First-principles data

compound, space group, system, theory, remark, result
SrAl2Se4, Cccm, holes, HSE06 + SOC, -, highest power factor over relaxation time (300 K) 15 ×10¹⁰ W/(m K² s); highest power factor over relaxation time (600 K) 31 ×10¹⁰ W/(m K² s); highest power factor over relaxation time (900 K) 41 ×10¹⁰ W/(m K² s)
Cu2Ga2Se3S, C2, electron transport, r²SCAN + SOC, "The undoped crystal's own electrons and holes change the coefficient by 10 μV/K or more up to 10¹⁸ per cm³ at 900 K, and the second set's often at heavier doping and lower temperature too. Those values hang on the gap, and on giving electrons and holes the same relaxation time. r2SCAN usually makes a gap too narrow. HSE06 gives these bands a gap of 1.51 eV", highest power factor over relaxation time (300 K) 1.2 ×10¹⁰ W/(m K² s); highest power factor over relaxation time (600 K) 3.4 ×10¹⁰ W/(m K² s); highest power factor over relaxation time (900 K) 6.2 ×10¹⁰ W/(m K² s)
zinc zirconate, R-3c, electron transport, r²SCAN + SOC, -, "highest power factor over relaxation time (with a coefficient of at least 100 microvolt per K, 300 K) 3.0 ×10¹⁰ W/(m K² s); highest power factor over relaxation time (with a coefficient of at least 100 microvolt per K, 600 K) 8.1 ×10¹⁰ W/(m K² s)"
Ag2PbGeS4, Ama2, holes, r²SCAN + SOC, "The undoped crystal's own electrons and holes change the coefficient by 10 μV/K or more up to 10¹⁸ per cm³ at 900 K, and the second set's often at heavier doping and lower temperature too. Those values hang on the gap, and on giving electrons and holes the same relaxation time. r2SCAN usually makes a gap too narrow", highest power factor over relaxation time (300 K) 8.2 ×10¹⁰ W/(m K² s); highest power factor over relaxation time (600 K) 17 ×10¹⁰ W/(m K² s); highest power factor over relaxation time (900 K) 26 ×10¹⁰ W/(m K² s)
BaHf(PO4)2, P-3m1, holes, r²SCAN + SOC, "The holes are so heavy that they may hop rather than move in bands, which the calculation assumes", highest power factor over relaxation time (300 K) 18 ×10¹⁰ W/(m K² s); highest power factor over relaxation time (600 K) 23 ×10¹⁰ W/(m K² s); highest power factor over relaxation time (900 K) 26 ×10¹⁰ W/(m K² s)
distorted perovskite strontium hafnium sulfide, -, electron transport, HSE06 + SOC, -, highest power factor over relaxation time (300 K) 19 ×10¹⁰ W/(m K² s); highest power factor over relaxation time (600 K) 46 ×10¹⁰ W/(m K² s); highest power factor over relaxation time (900 K) 71 ×10¹⁰ W/(m K² s)
K3(B12H12)I, R-3m, electrons, HSE06 + SOC, -, highest power factor over relaxation time (300 K) 2.7 ×10¹⁰ W/(m K² s); highest power factor over relaxation time (600 K) 7.5 ×10¹⁰ W/(m K² s); highest power factor over relaxation time (900 K) 13 ×10¹⁰ W/(m K² s)
holmium pentaphosphide, P21/m, electron transport, r²SCAN + SOC, "The undoped crystal's own electrons and holes change the coefficient by 10 μV/K or more up to 10¹⁹ per cm³ at 600 K and up to 10¹⁹ at 900 K, and the second set's often at heavier doping and lower temperature too. Those values hang on the gap, and on giving electrons and holes the same relaxation time. r2SCAN usually makes a gap too narrow. In the DFT code and without spin-orbit coupling, HSE06 gives these bands a gap of 0.67 eV", "highest power factor over relaxation time (with a coefficient of at least 100 microvolt per K, 600 K) 11 ×10¹⁰ W/(m K² s)"
CaTe2, I4/mcm, electron transport, HSE06 + SOC, -, highest power factor over relaxation time (300 K) 64 ×10¹⁰ W/(m K² s); highest power factor over relaxation time (600 K) 150 ×10¹⁰ W/(m K² s); highest power factor over relaxation time (900 K) 200 ×10¹⁰ W/(m K² s)
CuGaSeS, Cc, p-type carriers, HSE06 + SOC, -, "highest power factor over relaxation time (with a coefficient of at least 100 microvolt per K, 300 K) 9.7 ×10¹⁰ W/(m K² s)"
Al4CON2, I-42m, electron transport, r²SCAN + SOC, -, highest power factor over relaxation time (300 K) 2.7 ×10¹⁰ W/(m K² s); highest power factor over relaxation time (600 K) 8.8 ×10¹⁰ W/(m K² s); highest power factor over relaxation time (900 K) 20 ×10¹⁰ W/(m K² s)
WN2, Fd-3m, holes, r²SCAN + SOC, "The undoped crystal's own electrons and holes change the coefficient by 10 μV/K or more up to 10¹⁸ per cm³ at 900 K, and the second set's often at heavier doping and lower temperature too. Those values hang on the gap, and on giving electrons and holes the same relaxation time. r2SCAN usually makes a gap too narrow. HSE06 gives these bands a gap of 1.36 eV", highest power factor over relaxation time (300 K) 39 ×10¹⁰ W/(m K² s); highest power factor over relaxation time (600 K) 64 ×10¹⁰ W/(m K² s); highest power factor over relaxation time (900 K) 80 ×10¹⁰ W/(m K² s)
KLi3PbO4, P-1, p-type carriers, r²SCAN + SOC, "The holes are so heavy that they may hop rather than move in bands, which the calculation assumes", highest power factor over relaxation time (300 K) 15 ×10¹⁰ W/(m K² s); highest power factor over relaxation time (600 K) 19 ×10¹⁰ W/(m K² s); highest power factor over relaxation time (900 K) 19 ×10¹⁰ W/(m K² s)
Sr2Ca2Bi2O, I4/mmm, electron transport, HSE06 + SOC, -, highest power factor over relaxation time (300 K) 2.6 ×10¹⁰ W/(m K² s); highest power factor over relaxation time (900 K) 18 ×10¹⁰ W/(m K² s)
AgGaTeS, Cc, p-type carriers, r²SCAN + SOC, "The undoped crystal's own electrons and holes change the coefficient by 10 μV/K or more up to 10¹⁸ per cm³ at 900 K, and the second set's often at heavier doping and lower temperature too. Those values hang on the gap, and on giving electrons and holes the same relaxation time. r2SCAN usually makes a gap too narrow. HSE06 gives these bands a gap of 1.58 eV", "highest power factor over relaxation time (with a coefficient of at least 100 microvolt per K, 300 K) 3.8 ×10¹⁰ W/(m K² s)"
davidlloydite (Zn3(AsO4)2·4H2O), -, p-type carriers, r²SCAN + SOC, "The holes are so heavy that they may hop rather than move in bands, which the calculation assumes", highest power factor over relaxation time (300 K) 12 ×10¹⁰ W/(m K² s); highest power factor over relaxation time (600 K) 14 ×10¹⁰ W/(m K² s); highest power factor over relaxation time (900 K) 14 ×10¹⁰ W/(m K² s)
α-tin, Fd-3m, electron transport, r²SCAN + SOC, "The undoped crystal's own electrons and holes change the coefficient by 10 μV/K or more up to 10¹⁹ per cm³ at 300 K, up to 10²⁰ at 600 K and up to 10²⁰ at 900 K, and the second set's often at heavier doping and lower temperature too. Those values hang on the overlap, and on giving electrons and holes the same relaxation time. r2SCAN can close a real gap. HSE06 gives these bands no gap", "highest power factor over relaxation time (with a coefficient of at least 100 microvolt per K, 600 K) 31 ×10¹⁰ W/(m K² s); highest power factor over relaxation time (with a coefficient of at least 100 microvolt per K, 900 K) 62 ×10¹⁰ W/(m K² s)"
calcite (calcium carbonate), -, electron transport, HSE06 + SOC, -, highest power factor over relaxation time (300 K) 14 ×10¹⁰ W/(m K² s); highest power factor over relaxation time (600 K) 38 ×10¹⁰ W/(m K² s); highest power factor over relaxation time (900 K) 50 ×10¹⁰ W/(m K² s)
PbPtF6, R-3m, p-type carriers, r²SCAN + SOC, -, highest power factor over relaxation time (300 K) 17 ×10¹⁰ W/(m K² s); highest power factor over relaxation time (600 K) 18 ×10¹⁰ W/(m K² s); highest power factor over relaxation time (900 K) 15 ×10¹⁰ W/(m K² s)
Ba2GeTe2S2, P21/m, electron transport, HSE06 + SOC, -, highest power factor over relaxation time (300 K) 5.9 ×10¹⁰ W/(m K² s); highest power factor over relaxation time (600 K) 18 ×10¹⁰ W/(m K² s); highest power factor over relaxation time (900 K) 31 ×10¹⁰ W/(m K² s)
BaMg2Sb2, P-3m1, p-type carriers, HSE06 + SOC, -, highest power factor over relaxation time (300 K) 5.3 ×10¹⁰ W/(m K² s); highest power factor over relaxation time (600 K) 15 ×10¹⁰ W/(m K² s); highest power factor over relaxation time (900 K) 29 ×10¹⁰ W/(m K² s)
Cd5TeS4, R3m, electrons, HSE06 + SOC, -, highest power factor over relaxation time (300 K) 1.5 ×10¹⁰ W/(m K² s); highest power factor over relaxation time (600 K) 4.2 ×10¹⁰ W/(m K² s); highest power factor over relaxation time (900 K) 7.3 ×10¹⁰ W/(m K² s)
Cu2HgSnTe2S2, Fmm2, electron transport, r²SCAN + SOC, "The undoped crystal's own electrons and holes change the coefficient by 10 μV/K or more up to 10¹⁹ per cm³ at 300 K, up to 10²⁰ at 600 K and up to 10²⁰ at 900 K, and the second set's often at heavier doping and lower temperature too. Those values, of which some even have their sign reversed, hang on the overlap, and on giving electrons and holes the same relaxation time. r2SCAN can close a real gap. HSE06 gives these bands a gap of 0.23 eV", highest power factor over relaxation time (300 K) 1.9 ×10¹⁰ W/(m K² s); highest power factor over relaxation time (600 K) 6.9 ×10¹⁰ W/(m K² s); highest power factor over relaxation time (900 K) 14 ×10¹⁰ W/(m K² s)
ZnGa4As4S, R3m, electron transport, HSE06 + SOC, -, "highest power factor over relaxation time (with a coefficient of at least 100 microvolt per K, 300 K) 1.1 ×10¹⁰ W/(m K² s); highest power factor over relaxation time (with a coefficient of at least 100 microvolt per K, 600 K) 24 ×10¹⁰ W/(m K² s)"
orthorhombic MgGeN2, Pna21, electrons, HSE06 + SOC, -, highest power factor over relaxation time (300 K) 2.1 ×10¹⁰ W/(m K² s); highest power factor over relaxation time (600 K) 5.8 ×10¹⁰ W/(m K² s); highest power factor over relaxation time (900 K) 10 ×10¹⁰ W/(m K² s)
MgHgCd2Se4, I-42m, p-type carriers, HSE06 + SOC, -, "highest power factor over relaxation time (with a coefficient of at least 100 microvolt per K, 600 K) 24 ×10¹⁰ W/(m K² s)"
NaYGeO4, Pnma, holes, r²SCAN + SOC, -, highest power factor over relaxation time (300 K) 11 ×10¹⁰ W/(m K² s); highest power factor over relaxation time (600 K) 18 ×10¹⁰ W/(m K² s); highest power factor over relaxation time (900 K) 21 ×10¹⁰ W/(m K² s)
Cu2CdSnTeSe3, Cm, electron transport, r²SCAN + SOC, "The undoped crystal's own electrons and holes change the coefficient by 10 μV/K or more up to 10¹⁸ per cm³ at 300 K, up to 10¹⁹ at 600 K and up to 10¹⁹ at 900 K, and the second set's often at heavier doping and lower temperature too. Those values hang on the gap, and on giving electrons and holes the same relaxation time. r2SCAN usually makes a gap too narrow. HSE06 gives these bands a gap of 0.53 eV", "highest power factor over relaxation time (with a coefficient of at least 100 microvolt per K, 600 K) 7.4 ×10¹⁰ W/(m K² s); highest power factor over relaxation time (with a coefficient of at least 100 microvolt per K, 900 K) 17 ×10¹⁰ W/(m K² s)"
ScAuGe, P63mc, electrons, r²SCAN + SOC, "The undoped crystal's own electrons and holes change the coefficient by 10 μV/K or more up to 10²¹ per cm³ at 300 K, up to 10²¹ at 600 K and up to 10²¹ at 900 K, and the second set's often at heavier doping and lower temperature too. Those values, of which some even have their sign reversed, hang on the overlap, and on giving electrons and holes the same relaxation time. r2SCAN can close a real gap. HSE06 gives these bands no gap", highest power factor over relaxation time (300 K) 7.6 ×10¹⁰ W/(m K² s); highest power factor over relaxation time (600 K) 7.9 ×10¹⁰ W/(m K² s); highest power factor over relaxation time (900 K) 4.5 ×10¹⁰ W/(m K² s)
calcium orthogermanate, Pnma, p-type carriers, r²SCAN + SOC, "The holes are so heavy that they may hop rather than move in bands, which the calculation assumes", highest power factor over relaxation time (300 K) 9.1 ×10¹⁰ W/(m K² s); highest power factor over relaxation time (600 K) 12 ×10¹⁰ W/(m K² s); highest power factor over relaxation time (900 K) 12 ×10¹⁰ W/(m K² s)
CdSnSb2, I-42d, holes, r²SCAN + SOC, "The undoped crystal's own electrons and holes change the coefficient by 10 μV/K or more up to 10¹⁹ per cm³ at 300 K, up to 10¹⁹ at 600 K and up to 10²⁰ at 900 K, and the second set's often at heavier doping and lower temperature too. Those values, of which some even have their sign reversed, hang on the gap, and on giving electrons and holes the same relaxation time. r2SCAN usually makes a gap too narrow", highest power factor over relaxation time (300 K) 3.5 ×10¹⁰ W/(m K² s); highest power factor over relaxation time (600 K) 14 ×10¹⁰ W/(m K² s); highest power factor over relaxation time (900 K) 29 ×10¹⁰ W/(m K² s)
K2ZnCr4O14·2H2O, P-1, electron transport, r²SCAN + SOC, "The electrons are so heavy that they may hop rather than move in bands, which the calculation assumes", highest power factor over relaxation time (300 K) 3.5 ×10¹⁰ W/(m K² s); highest power factor over relaxation time (600 K) 3.3 ×10¹⁰ W/(m K² s); highest power factor over relaxation time (900 K) 3.0 ×10¹⁰ W/(m K² s)